compound  space group  case  method  remark  result  observed
Ba3CaH4Mg4P4  I4mm, tetragonal  -  PET-OMat-S (machine-learned potential)  -  compression modulus 39 GPa  -
RbTlFe2I8  C2/m  -  r²SCAN+U+rVV10  -  hole effective mass along the b axis 2.1 m₀; hole effective mass mh* at 9° from the (100) normal 2.7 m₀; hole effective mass mh* at 9° from [001] 7.0 m₀  -
Ag2MnSnS4  I-4  -  r²SCAN and HSE06  -  elastic constant C16 -0.3 GPa  -
F9Ir2Ni  P321, trigonal  (01-12) facet, top layer IrF3, then F  r²SCAN  -  WF 6.97 eV  -
Hf3O8Sr2  C2/m, monoclinic  -  HSE06+BSE  -  exciton binding energy (lowest direct state) 0.929 eV; lowest dipole-allowed exciton energy 5.268 eV; refractive index at λ = 589 nm from the Bethe–Salpeter equation 1.990  -
Li4PbPtO6  C2  -  r²SCAN  -  hole effective mass mh* at 4° from the (100) normal 1.8 m₀; hole effective mass mh* at 4° from [001] 3.0 m₀; hole effective mass along the b axis 7.8 m₀  -
CuGa2Ti6  P-62m, hexagonal  -  r²SCAN+rVV10  -  average DOS within approximately ±0.2 eV of the Fermi level 0.952 states/eV per atom  -
In3Sn2Bi  P21/m  -  r²SCAN  -  width of the hyperbolic frequency range 0.00 eV; mean ε2 over 800–2500 nm (interband only, no Drude term) 72  -
cubic F6ZnZr  -  -  r²SCAN  -  pressure coefficient of the band gap dE_g/dP -34.2 meV/GPa; computed change in band gap per unit volumetric strain 3.09 eV; computed change in the smallest direct energy gap per unit volumetric strain 3.09 eV; B 90.3 GPa  -
BaF8Na2U  P1, triclinic  -  r²SCAN+U  -  conduction-band density-of-states effective mass 25 m₀; conduction-band effective DOS at 300 K 3.1e+21 cm⁻³; E(next same-spin CB) − E(lowest CB) 0.23 eV; energy offset to the CBM of the other spin channel 1.11 eV; hole DOS mass mdh 25 m₀; hole effective density of states (Nv) at 300 K 3.2e+21 cm⁻³  -
film of Fm-3m Fe3Al (100) on I-42m Cu2CdSiTe4 (001)  -  -  r²SCAN+rVV10  -  shortest interfacial contact distance 2.30 angstrom; potential step due to the interface dipole 0.0727 eV  -
Fd-3m C(100) on Pbca HfO2(010), fit 2  -  -  r²SCAN+rVV10  -  work of interfacial separation 3.46 J/m2; shortest interfacial contact distance 1.46 angstrom; potential step due to the interface dipole 1.79 eV  -
C3HfNbTi  Imm2, orthorhombic  -  PET-OMAD-S (machine-learned potential)  -  Voigt–Reuss–Hill shear modulus 159.7 GPa; VRH Young's modulus 397.9 GPa; VRH Poisson's ratio 0.246; polycrystalline longitudinal sound velocity 7.301 km s⁻¹; vt (polycrystal) 4.237 km s⁻¹; elastic Debye temperature θD 628.3 K  -
Ag2Ca3Cu7  R-3m, rhombohedral  -  r²SCAN  -  avg. Bader charge (Ca) 1.34 e; avg. Bader charge (Cu) -0.44 e; avg. Bader charge (Ag) -0.45 e  -
CsKSSe2Sn  C2/m, monoclinic  -  HSE  -  computed electronic band gap 2.83 eV  -
Al2(HPO3)3  P63/m  -  r²SCAN  -  electronic part of the relative permittivity (εel) 2.48; ε_ionic 2.57; real part of the refractive index 1.57; double refraction 0.014; R (below Eg) 0.050; electronic dipole polarizability 15.1 Å³ per formula unit  -
film of Fm-3m Pt (100) on P4/nmm WO3 (001)  -  -  r²SCAN+rVV10  this method failed a lab check: work of separation  work of interfacial separation 0.709 J/m2  -
HfSe4Zr2  C2/m, monoclinic  -  r²SCAN  -  occupation n_5d per Hf atom 2.9; occupation n_4d per Zr atom 3.1; occupied Zr 4d band centre relative to EF -2.76 eV; occupation n_4p per Se atom 4.5; occupied Se 4p band centre relative to EF -4.32 eV  -
Ca3La3(BO3)5  P63mc  -  r²SCAN  -  hull distance 0.0 meV atom⁻¹; cohesive energy of the solid 6.79 eV/atom; ρ_calc 4.50 g/cm3  -
Ag2SeSiTe2  Cmc2_1, orthorhombic  +1.6% (100) biaxial strain  GGA-PBEsol  -  volume 27.8 Å3/atom  -
La2Pd6Ge  C2/m  -  r²SCAN  -  plasma frequency ωp 3.32 eV; rms Fermi velocity ⟨v_F²⟩^(1/2) 3.82 ×10⁵ m/s; figure of merit ρ0λ 18.8 ×10⁻¹⁶ Ω m²; lowest free-carrier plasma energy 2.95 eV; largest principal value of ωp 3.71 eV; figure of merit ρλ along the optimal transport axis 15.1 ×10⁻¹⁶ Ω m²  -
Ca4Pd  I4_1/amd, tetragonal  -  r²SCAN  -  avg. Bader charge (Ca) 0.95 e; avg. Bader charge (Pd) -3.16 e  -
Y2In3N5  R-3m  -  r²SCAN  -  volume 13.4 Å3/atom  -
VIr7  Fm-3m  -  HSEsol  -  computed electronic band gap 0.00 eV  -
YAlWO6  P-31c  holes  HSE06+SOC  -  thermoelectric power (TEP) at 900 K with doping of 1e+18 per cubic centimetre 855 μV/K; thermoelectric power (TEP) at 900 K with doping of 1e+19 per cubic centimetre 657 μV/K; thermoelectric power (TEP) at 900 K with doping of 1e+20 per cubic centimetre 459 μV/K; thermoelectric power (TEP) at 900 K with doping of 1e+21 per cubic centimetre 262 μV/K  -
Fe2Co3Pt5  P4/mmm  (110) surface, 5.7 Å film  r²SCAN  -  WF 5.00 eV  -
InSc2Y  I-4m2, tetragonal  -  r²SCAN  -  saturation magnetization 0.24 T; spin polarisation at the Fermi level 39 %  -
tetragonal AgCl2Cs  -  -  HSE  -  computed minimum direct band gap 4.12 eV; computed electronic band gap Eg with SOC included 3.77 eV  AgCl2Cs (Cmcm): optical gap = 4.38 eV (powder, indirect, microcrystals grown with NaCl additive (Na/Ag = 0.5), Tauc plot)
Bi2O4Pd  P4/ncc, tetragonal  -  r²SCAN  -  compression modulus 55 GPa  -
Hf2Sb  I4/mmm  -  PBEsol+SOC  -  average DOS within approximately ±0.2 eV of the Fermi level 0.824 states/eV per atom; Fermi-surface average of vF 3.157 10⁵ m/s  -
S2SnZr  R-3m, rhombohedral  -  r²SCAN  -  volume 24.1 Å3/atom  -
AsBSi2  I-42d, tetragonal  -  r²SCAN  -  pressure coefficient of the band gap dE_g/dP -15.7 meV/GPa; computed change in band gap per unit volumetric strain 1.78 eV; computed change in the smallest direct energy gap per unit volumetric strain 1.78 eV; B 113 GPa  -